Calculated properties

## Y4CO2N (I4/mmm)
r²SCAN results
intensity reflection coefficient at 450 nm: 22 %
intensity reflection coefficient at 550 nm: 27 %
intensity reflection coefficient at 633 nm: 24 %
intensity reflection coefficient at 650 nm: 24 %

## La$_3$Pt$_2$Si$_3$ (Cmcm)
r²SCAN results
intensity reflection coefficient at 450 nm: 40 %
intensity reflection coefficient at 550 nm: 42 %
intensity reflection coefficient at 633 nm: 46 %
intensity reflection coefficient at 650 nm: 46 %

## Ca$_2$Pd$_5$Sn (I4mm)
r²SCAN results
intensity reflection coefficient at 450 nm: 49 %
intensity reflection coefficient at 550 nm: 51 %
intensity reflection coefficient at 633 nm: 59 %
intensity reflection coefficient at 650 nm: 60 %

## Au$_2$InLa$_3$ (P4/mmm)
r²SCAN results
intensity reflection coefficient at 450 nm: 52 %
intensity reflection coefficient at 550 nm: 61 %
intensity reflection coefficient at 633 nm: 61 %
intensity reflection coefficient at 650 nm: 60 %

## Au$_5$BaIn (R$\bar{3}$m)
r²SCAN results
intensity reflection coefficient at 450 nm: 50 %
intensity reflection coefficient at 550 nm: 58 %
intensity reflection coefficient at 633 nm: 64 %
intensity reflection coefficient at 650 nm: 65 %

## CoNiZr$_2$ (P$\bar{1}$)
r²SCAN results
intensity reflection coefficient at 450 nm: 53 %
intensity reflection coefficient at 550 nm: 57 %
intensity reflection coefficient at 633 nm: 58 %
intensity reflection coefficient at 650 nm: 59 %

## Ga$_6$Mg (P4/nbm)
r²SCAN results
intensity reflection coefficient at 450 nm: 79 %
intensity reflection coefficient at 550 nm: 79 %
intensity reflection coefficient at 633 nm: 76 %
intensity reflection coefficient at 650 nm: 76 %

## Sr2Nb5O9 (P4/mmm)
r²SCAN results
intensity reflection coefficient at 450 nm: 25 %
intensity reflection coefficient at 550 nm: 36 %
intensity reflection coefficient at 633 nm: 32 %
intensity reflection coefficient at 650 nm: 31 %

## Mg2WPt9 (P4/mmm)
r²SCAN results
intensity reflection coefficient at 450 nm: 62 %
intensity reflection coefficient at 550 nm: 65 %
intensity reflection coefficient at 633 nm: 68 %
intensity reflection coefficient at 650 nm: 68 %

## ordered Ta$_{0.5}$Nb$_{0.5}$W$_2$Mo (P$\bar{4}$m2)
r²SCAN results
intensity reflection coefficient at 450 nm: 53 %
intensity reflection coefficient at 550 nm: 53 %
intensity reflection coefficient at 633 nm: 58 %
intensity reflection coefficient at 650 nm: 60 %

## MgO$_6$PdRh$_2$ (Cmmm)
r²SCAN results
intensity reflection coefficient at 450 nm: 33 %
intensity reflection coefficient at 550 nm: 28 %
intensity reflection coefficient at 633 nm: 24 %
intensity reflection coefficient at 650 nm: 24 %

## Rh$_2$Se$_3$ (P$\bar{3}$1c)
r²SCAN results
intensity reflection coefficient at 450 nm: 45 %
intensity reflection coefficient at 550 nm: 47 %
intensity reflection coefficient at 633 nm: 48 %
intensity reflection coefficient at 650 nm: 49 %